Mg2Ir3Sn intermetallic (space group R-3m, No. 166) by r2SCAN meta-GGA -> magnetic moment at the Ir site 0.25 μ_B
cesium magnesium manganese oxide (CsMg4Mn6O15) (space group Im-3m, No. 229) by r2SCAN+U -> magnetic moment at the Mn site 3.09 μ_B
rubidium zinc plutonium fluoride (Rb2Zn3PuF12) (space group R-3m, No. 166) by r2SCAN meta-GGA -> magnetic moment at the Pu site 3.63 μ_B
FeCrN2 (space group I-42d) by r2SCAN meta-GGA -> magnetic moment at the Fe site 3.26 μ_B, magnetic moment at the Cr site -1.61 μ_B, magnetic moment at the N site 0.20 μ_B
iron gold antimonide (FeAuSb6) (space group C2/m, No. 12) by r2SCAN+rVV10 -> magnetic moment at the Fe site 0.74 μ_B, magnetic moment at the Au site 0.04 μ_B
Pd3PtAu2 intermetallic (space group P4/mmm, No. 123) by r2SCAN meta-GGA -> magnetic moment at the Pt site 0.45 μ_B
PaP2S6 (space group P42/m, No. 84) by r2SCAN+rVV10 -> magnetic moment at the Pa site 0.92 μ_B
Ti3Au4In (space group P4/mmm) by r2SCAN meta-GGA -> magnetic moment at the Au site 0.04 μ_B
barium silver copper fluoride (BaAg4Cu3F12) (space group Im-3, No. 204) by r2SCAN meta-GGA -> magnetic moment at the Ag site 0.03 μ_B, magnetic moment at the Cu site 0.72 μ_B, magnetic moment at the F site 0.06 μ_B
Ba6NiIn2 intermetallic (space group P21/c, No. 14) by r2SCAN meta-GGA -> magnetic moment at the Ni site 0.13 μ_B, magnetic moment at the In site 0.32 μ_B
gadolinium magnesium manganese hydride (GdMg2MnH8) (space group P-3m1, No. 164) by r2SCAN meta-GGA -> magnetic moment at the Gd site 6.89 μ_B
cesium thallium molybdenum bromide (CsTlMoBr6) (space group P-31c, No. 163) by r2SCAN+U+rVV10 -> magnetic moment at the Tl site -0.23 μ_B, magnetic moment at the Mo site 2.23 μ_B, magnetic moment at the Br site -0.08 μ_B
Sc3MnPd12 intermetallic (space group P4/mmm, No. 123) by r2SCAN meta-GGA -> magnetic moment at the Mn site 4.20 μ_B
C14H16N2NiO6 (space group P21/c, No. 14) by r2SCAN+rVV10 -> magnetic moment at the N site 0.04 μ_B, magnetic moment at the Ni site 1.66 μ_B
TaCoGa intermetallic (space group P-62m, No. 189) by r2SCAN meta-GGA -> magnetic moment at the Ta site 0.05 μ_B
cobalt chromium chloride (CoCrCl6) (space group C2, No. 5) by r2SCAN+U+rVV10 -> magnetic moment at the Co site 0.06 μ_B, magnetic moment at the Cr site 2.71 μ_B
EuCm3(PO4)4 (space group Cm, No. 8) by r2SCAN meta-GGA -> magnetic moment at the Eu site 5.99 μ_B
manganese gallium germanide (Mn2GaGe) (space group I4mm, No. 107) by r2SCAN meta-GGA -> magnetic moment at the Ga site 0.06 μ_B, magnetic moment at the Ge site -0.05 μ_B
Sc12IrIn3 intermetallic (space group P4/mmm, No. 123) by r2SCAN meta-GGA -> magnetic moment at the Ir site 0.04 μ_B
Ni9CuGe2 (space group P4/mmm) by r2SCAN meta-GGA -> magnetic moment at the Cu site 0.04 μ_B
NaCePd2In4 intermetallic (space group Amm2, No. 38) by r2SCAN meta-GGA -> magnetic moment at the Ce site 1.02 μ_B
cesium thallium plutonium bromide (CsTl2PuBr6) (space group P21/c, No. 14) by r2SCAN+U -> magnetic moment at the Pu site 4.81 μ_B
NiTlP3O9 (space group R3, No. 146) by r2SCAN+U -> magnetic moment at the Ni site 1.75 μ_B
Fe2Ni intermetallic (space group Pnma, No. 62) by r2SCAN meta-GGA -> magnetic moment at the Ni site 0.79 μ_B
cesium manganese niobium selenide (Cs2MnNbSe4) (space group Fddd, No. 70) by r2SCAN+rVV10 -> magnetic moment at the Mn site 3.94 μ_B, magnetic moment at the Nb site -0.26 μ_B
lithium chromium uranium selenide (LiCrUSe4) (space group Imma, No. 74) by r2SCAN meta-GGA -> magnetic moment at the Cr site 2.99 μ_B, magnetic moment at the U site 2.04 μ_B
Ni3MnCr2P6O24 (space group R3, No. 146) by r2SCAN+U -> magnetic moment at the Mn site 2.52 μ_B
sodium lithium neptunium iodide (Na2LiNpI6) (space group R3, No. 146) by r2SCAN+rVV10 -> magnetic moment at the Np site 3.85 μ_B
KNaPuCl6 (space group P-31c) by r2SCAN+rVV10 -> magnetic moment at the Pu site 3.85 μ_B
YW2Fe10 intermetallic (space group Immm, No. 71) by r2SCAN meta-GGA -> magnetic moment at the Y site -0.30 μ_B, magnetic moment at the W site -0.38 μ_B
Cs2NpBr4F2 (space group C2/m) by r2SCAN+U -> magnetic moment at the Np site 2.53 μ_B
ScZr2Cu intermetallic (space group P4mm, No. 99) by r2SCAN meta-GGA -> magnetic moment at the Sc site 0.18 μ_B